Calculated properties

- NiFeNbO4F2 (Pm): r2SCAN+U cell volume 201.8 Å³, number of atoms in the cell 18
- clinopyroxene-type LiVO$_{3}$: r²SCAN unit-cell volume (Z = 8) 464.8 Å³